We ran r2SCAN meta-GGA on LaHfN2 (space group R-3m) and found that its formation energy per atom is -1.78 eV atom⁻¹.